{"compound": "rhombohedral N5Ti4Zr", "space_group": "R-3m", "method": "r²SCAN", "total magnetic moment [μB/formula unit]": 0.00}
{"compound": "Co3H", "space_group": "Immm", "method": "r²SCAN", "total magnetic moment [μB/formula unit]": 5.14}
{"compound": "tetragonal AlCoHfIr", "space_group": "I-4m2", "method": "AM05", "remark": "another spin order may be lower", "total magnetic moment [μB/formula unit]": 0.95}
{"compound": "orthorhombic Cd2Ir3Ni3", "space_group": "Pmmm", "method": "r²SCAN", "remark": "another spin order may be lower", "total magnetic moment [μB/formula unit]": 2.74}